DFT results

Task: estimate the r2SCAN+rVV10 result for Dy2CdS4 (Fd-3m).
Answer: highest phonon frequency 344 cm-1, mean phonon frequency 180 cm-1, Debye temperature of the mean phonon frequency 346 K, widest phonon gap 15 cm-1, zero point energy 33.5 meV/atom and isochoric specific heat at 298 K 0.286 J/(g K)

Task: estimate the HSE06 result for K2Li4BiSb (Pmm2).
Answer: calculated least direct gap 1.15 eV, calculated band gap with spin-orbit coupling 0.94 eV and calculated least direct gap with spin-orbit coupling 0.94 eV

Q: What does PBEsol+DMFT at 600 K with U = 5.3 eV and a fixed double counting, paramagnetic give for antiperovskite Ni3CdN (u: 5.3, double counting: fixed, kelvin: 600)?
A: The paramagnet's gap by DMFT is 0.0 eV, the mass enhancement by DMFT is 1.20, the electronic heat capacity coefficient γ by DMFT, per formula unit is 9.6 mJ/(mol K²), the paramagnet's largest lasting local moment along one axis by DMFT is 0.10 μB and the largest instantaneous local moment along one axis by DMFT is 1.00 μB.

Task: estimate the r2SCAN+rVV10 result for K2Cu2PdCl6 (C2/m).
Answer: electron density of states mass 4.8 m_e, effective density of conduction states at 300 K 2.7e+20 per cm³, distance to the next conduction band 3.27 eV, hole mass 7.3 m_e, hole density of states mass 7.2 m_e and effective density of valence states at 300 K 4.9e+20 per cm³

Task: estimate the r2SCAN result for a (0 0 1)-oriented surface of Y2AgAu3Al4 (P-4m2) (Y-terminated, with Au beneath).
Answer: work function 2.90 eV

Task: estimate the r2SCAN + SOC result for CoPt2 (Cmcm).
Answer: spin magnetisation 0.80 T

Q: What does r2SCAN give for interfacial nitrogen impurity on silicon lattice sites, NiSi(212) on Si(001) (1.69×10¹⁴ per cm²) (remark: another sort of site lies lower; the contact is strongly strained; an idealized interface; this method failed its lab check)?
A: The energy relative to the main interface site (as an interstitial, in the interior of Si) is 1.29 eV, the energy relative to the main interface site (in place of Si, in the interior of Si) is 1.34 eV, the energy relative to the main interface site (in place of Si, in the seventh atomic layer of Si) is 1.35 eV, the energy relative to the main interface site (in place of Si, in the third atomic layer of Si) is 0.15 eV, the energy relative to the main interface site (in place of Si, in the second atomic layer of Si) is 0.00 eV and the energy relative to the main interface site (as an interstitial, in the interface) is -0.93 eV.

Task: estimate the r2SCAN+rVV10 result for Ba2InN (Cmcm).
Answer: unscreened plasma energy of free electrons 2.16 eV, least unscreened plasma energy over polarisations 1.36 eV, lowest plasmon 8.98 eV, sunlight absorbed by an opaque piece 54 %, daylight through a 10 nm film 32 % and width of hyperbolic range 0.62 eV

Task: estimate the r2SCAN + SOC result for Ag8SF6 (R-3) (remark: The undoped crystal's own electrons and holes change the coefficient by 10 μV/K or more up to 10¹⁸ per cm³ at 300 K, up to 10²⁰ at 600 K and up to 10²⁰ at 900 K, and the second set's often at heavier doping and lower temperature too. Those values, of which some even have their sign reversed, hang on the gap, and on giving electrons and holes the same relaxation time. r2SCAN usually makes a gap too narrow. HSE06 gives these bands a gap of 1.08 eV).
Answer: undoped Seebeck coefficient (300 K) -290 μV/K, undoped Seebeck coefficient (600 K) -173 μV/K and undoped Seebeck coefficient (900 K) -144 μV/K

Q: What does r2SCAN+U+rVV10 give for K3CaMn2Cl9 (P-3m1)?
A: The field gradient Vzz (Ca) is -0.39 ×10²¹ V/m², the field gradient's asymmetry (Ca) is 0.00, the quadrupole coupling size (Ca) is 0.381 MHz, the highest NQR line (Ca) is 0.082 MHz, the field gradient Vzz (Mn) is 0.127 ×10²¹ V/m² and the field gradient's asymmetry (Mn) is 0.00.

Q: What does r2SCAN give for VPtGa (Cmmm)?
A: The states at the Fermi level is 0.44 per eV per atom.

Task: estimate the r2SCAN result for V5Mo4Al (P4/mmm).
Answer: formation energy -0.16 eV per atom

Task: estimate the r2SCAN result for a Bi_{Te} center (next to 1 Cd and 5 Pb) in Pb5CdSe3Te3 (P1) (1 in 6).
Answer: substitution energy 1.76 eV

Q: What does PBEsol give for Eu4SSe2Te (Cmmm) (remark: without LO-TO splitting)?
A: The highest zone-center phonon is 216 cm⁻¹.

Task: estimate the r2SCAN+rVV10 result for C14H8CuN8 (Cc).
Answer: elastic constant (C11) 29.0 GPa, elastic constant (C12) 16.6 GPa, elastic constant (C13) 12.7 GPa, elastic constant (C22) 26.1 GPa, elastic constant (C23) 12.5 GPa and elastic constant (C33) 16.7 GPa

Task: estimate the r2SCAN result for AgPd4Se8 (F-43m).
Answer: absorption of a small sphere in water (400 to 700 nm) 17 μm²/μm³ and absorption of a small sphere in water (700 to 1350 nm) 4.3 μm²/μm³

Q: What does r2SCAN give for rhombohedral perovskite lanthanum aluminum oxide (+1% uniaxial strain along [11-20])?
A: The energy relative to the unstrained cell is 0.811 meV/atom and the uniaxial stress, positive in tension is 2.923 GPa.

Q: What does r2SCAN+U give for MoO(PO4) (Cc)?
A: The highest phonon frequency is 1184 cm-1, the highest longitudinal phonon frequency at gamma is 1169 cm-1, the mean phonon frequency is 492 cm-1, the Debye temperature of the mean phonon frequency is 943 K, the widest phonon gap is 226 cm-1 and the zero point energy is 91.4 meV/atom.

Task: estimate the r2SCAN+rVV10 result for a film of TaN(10-11) (P-62m) on SrMoO4(001).
Answer: shortest distance across 1.98 Å and interface dipole 0.18 eV

Q: What does r2SCAN+rVV10 give for CsAl3Sb2Te2 (P42/mmc)?
A: The density is 4.50 g/cm³, the energy above competing phases is 32 meV/atom and the cohesive energy is 3.40 eV/atom.

Q: What does N12 give for Fe2Sn13 (P-1)?
A: The density of states within about 0.4 eV of the Fermi level is 0.545 states/eV per atom.

Task: estimate the r2SCAN+rVV10 result for Y8Bi3AsTe4 (R-3m).
Answer: permittivity at 633 nm (ε1) 7.4 and permittivity at 633 nm (ε2) 5.3

Task: estimate the r2SCAN+rVV10 result for RbIn4I5 (I4/m).
Answer: electron density of states mass 1.0 m_e, effective density of conduction states at 300 K 2.6e+19 per cm³, distance to the next conduction band 0.34 eV, hole mass 0.50 m_e, hole density of states mass 1.4 m_e and effective density of valence states at 300 K 4.2e+19 per cm³

Q: What does HSE06 give for SbTeAt (C2/m)?
A: The calculated least direct gap is 1.24 eV, the calculated band gap with spin-orbit coupling is 0.43 eV and the calculated least direct gap with spin-orbit coupling is 0.43 eV.